Simulation summary

potassium nickel palladium oxide (K<sub>2</sub>NiPd<sub>2</sub>O<sub>6</sub>) in C2/m, No. 12 by r²SCAN+U => C44 29.8 GPa, C55 34.3 GPa, C66 70.3 GPa, C15 -14.5 GPa, C25 15.4 GPa, C35 0.1 GPa
lutetium titanium silicide (LuTiSi) in P4/nmm, No. 129 by DFT (r2SCAN) => C11 153 GPa, C12 92.4 GPa, C13 55.3 GPa, C33 204 GPa, C44 68.8 GPa, C66 105 GPa
ordered HgSe<sub>0.25</sub>S<sub>0.75</sub> in Pmn2<sub>1</sub>, No. 31 by r²SCAN+rVV10 => C44 10.8 GPa, C55 9.9 GPa, C66 11.6 GPa
Ag-Zn-In compound Ag<sub>4</sub>ZnIn in C2/m, No. 12 by DFT (r2SCAN) => C11 159 GPa, C12 48.9 GPa, C13 70.9 GPa, C22 151 GPa, C23 84.6 GPa, C33 120 GPa
La5Ge2Si in I4/mcm by DFT (r2SCAN) => C11 96.7 GPa, C12 39.2 GPa, C13 35.7 GPa, C33 65.4 GPa, C44 28.5 GPa, C66 28.9 GPa
Y-Ir-Zn compound Y<sub>2</sub>IrZn in Fm-3m, No. 225 by DFT (r2SCAN) => C11 150 GPa, C12 77.0 GPa, C44 42.4 GPa
Pt-Ag compound Pt<sub>8</sub>Ag in P-31m, No. 162 by DFT (r2SCAN) => C11 353 GPa, C12 202 GPa, C13 196 GPa, C33 357 GPa, C44 55.3 GPa, C15 17.9 GPa
Ti2Zn3Ga3 in Pmmm by DFT (r2SCAN) => C44 80.9 GPa, C55 80.5 GPa, C66 87.1 GPa
La-Ru-Ga compound La<sub>6</sub>Ru<sub>2</sub>Ga in C2/m, No. 12 by DFT (r2SCAN) => C44 21.5 GPa, C55 17.4 GPa, C66 12.5 GPa, C15 1.2 GPa, C25 1.3 GPa, C35 2.5 GPa
nickel sulfide (Ni<sub>5</sub>S<sub>8</sub>) in F-43m, No. 216 by DFT (r2SCAN) => C11 136 GPa, C12 64.7 GPa, C44 39.4 GPa
lead titanium oxide (Pb<sub>4</sub>TiO<sub>6</sub>) in Cc, No. 9 by DFT (r2SCAN) => C46 1.0 GPa
Mn<sub>3</sub>O<sub>5</sub>F in P-1, No. 2 by r²SCAN+U => C11 313 GPa, C12 155 GPa, C13 146 GPa, C22 294 GPa, C23 134 GPa, C33 388 GPa
CsIO3 in Pmn21 by DFT (r2SCAN) => C11 46.4 GPa, C12 17.4 GPa, C13 9.7 GPa, C22 38.4 GPa, C23 13.9 GPa, C33 41.4 GPa
Li<sub>2</sub>BaMg(PO<sub>4</sub>)<sub>2</sub> in P-3, No. 147 by DFT (r2SCAN) => C15 -8.6 GPa
calcium vanadium nickel arsenide (CaVNiAs<sub>2</sub>) in I-4m2, No. 119 by DFT (r2SCAN) => C11 148 GPa, C12 45.8 GPa, C13 53.1 GPa, C33 78.0 GPa, C44 13.0 GPa, C66 49.2 GPa
Eu-Ir compound Eu<sub>4</sub>Ir in I4<sub>1</sub>/amd, No. 141 by DFT (r2SCAN) => C11 55.0 GPa, C12 15.0 GPa, C13 17.0 GPa, C33 32.2 GPa, C44 15.2 GPa, C66 13.1 GPa
Pb3Zr2TiO9 in P3m1 by DFT (r2SCAN) => C11 232 GPa, C12 113 GPa, C13 72.2 GPa, C33 197 GPa, C44 18.1 GPa, C14 14.5 GPa
Rb<sub>4</sub>(O<sub>2</sub>)<sub>3</sub> in Fdd2, No. 43 by DFT (r2SCAN) => C44 10.7 GPa, C55 8.7 GPa, C66 16.1 GPa
Ba-Pt-Ga compound Ba<sub>3</sub>Pt<sub>3</sub>Ga<sub>8</sub> in Immm, No. 71 by DFT (r2SCAN) => C44 25.2 GPa, C55 37.0 GPa, C66 31.6 GPa
silver copper fluoride (AgCuF<sub>3</sub>) in C2/m, No. 12 by DFT (r2SCAN) => C11 63.6 GPa, C12 53.9 GPa, C13 49.9 GPa, C22 212 GPa, C23 90.8 GPa, C33 114 GPa
Ca-Y-Zn compound CaYZn<sub>4</sub> in Immm, No. 71 by DFT (r2SCAN) => C44 38.5 GPa, C55 42.1 GPa, C66 38.1 GPa
orthorhombic perovskite SrOsO<sub>3</sub> by DFT (r2SCAN) => C44 62.6 GPa, C55 106 GPa, C66 63.8 GPa
Tl<sub>2</sub>PuO<sub>2</sub>Cl<sub>4</sub> in C2/m, No. 12 by r²SCAN+rVV10 => C46 1.4 GPa
MgHfRh2 in P4/mmm by DFT (r2SCAN) => C11 253 GPa, C12 143 GPa, C13 86.1 GPa, C33 248 GPa, C44 67.9 GPa, C66 86.1 GPa